DFT results

MgIr2Si (space group P4/mmm, #123) was studied in r2SCAN meta-GGA, where its states at the Fermi level equals 0.34 per eV per atom. Within r2SCAN meta-GGA, Sc2IrPd (space group Fm-3m, #225) is found to have a states at the Fermi level of 0.47 per eV per atom. Within r2SCAN meta-GGA, Sr2Cu4BiSb3 (space group P-4m2, #115) is found to have a states at the Fermi level of 0.30 per eV per atom. Within r2SCAN meta-GGA, SrPd2Al9 (space group P6/mmm, #191) is found to have a states at the Fermi level of 0.32 per eV per atom. Pd2CuAs (space group Fm-3m, #225) was studied in r2SCAN meta-GGA, where its states at the Fermi level equals 0.38 per eV per atom. WNi4Ru (space group Cmmm) was studied in r2SCAN meta-GGA, where its states at the Fermi level equals 0.92 per eV per atom. Within r2SCAN meta-GGA, NbCoRhIr (space group Pmmm, #47) is found to have a states at the Fermi level of 0.52 per eV per atom. Within r²SCAN+rVV10, Ca3Ce2UAs6 (space group C2/m, #12) is found to have a states at the Fermi level of 0.89 per eV per atom. Ni14AlSb (space group P4/mmm, #123) was studied in r2SCAN meta-GGA, where its states at the Fermi level equals 1.12 per eV per atom. Within r2SCAN meta-GGA, LuScO2 (space group R-3m, #166) is found to have a states at the Fermi level of 0.18 per eV per atom. AcRh3Sn2 (space group P6/mmm, #191) was studied in r2SCAN meta-GGA, where its states at the Fermi level equals 0.34 per eV per atom. skutterudite CeOs4As12 was studied in r2SCAN meta-GGA, where its states at the Fermi level equals 0.15 per eV per atom. Within r2SCAN meta-GGA, MnAl (manganese aluminum) (space group I4_1/amd, #141) is found to have a states at the Fermi level of 0.36 per eV per atom. CaRhZn2Ga (space group Imm2, #44) was studied in r2SCAN meta-GGA, where its states at the Fermi level equals 0.49 per eV per atom. Within r2SCAN meta-GGA, Dy2PtAl6Si4 (space group R-3m) is found to have a states at the Fermi level of 0.21 per eV per atom. Ba4AsSe3 (space group I4/mmm) was studied in r²SCAN+rVV10, where its states at the Fermi level equals 0.27 per eV per atom. Within r2SCAN meta-GGA, Ca3Ga4Ge6 (space group C2/m, #12) is found to have a states at the Fermi level of 0.080 per eV per atom. Li4RhH5 (space group I4/mmm, #139) was studied in r2SCAN meta-GGA, where its states at the Fermi level equals 0.14 per eV per atom. TaFeIrAl (space group F-43m, #216) was studied in r2SCAN meta-GGA, where its states at the Fermi level equals 0.28 per eV per atom. V4Ga2CN (space group P-3m1, #164) was studied in r2SCAN meta-GGA, where its states at the Fermi level equals 0.56 per eV per atom. Cu3Au2 (space group C2/m, #12) was studied in r2SCAN meta-GGA, where its states at the Fermi level equals 0.27 per eV per atom. Sc2Ag3Zn4 (space group P-3m1, #164) was studied in r2SCAN meta-GGA, where its states at the Fermi level equals 0.34 per eV per atom. Within r2SCAN meta-GGA, Ti2MnPdPt2Al2 (space group P-4m2, #115) is found to have a states at the Fermi level of 0.51 per eV per atom. Hf4Ni2Ga5 (space group P2/m, #10) was studied in r2SCAN meta-GGA, where its states at the Fermi level equals 0.43 per eV per atom.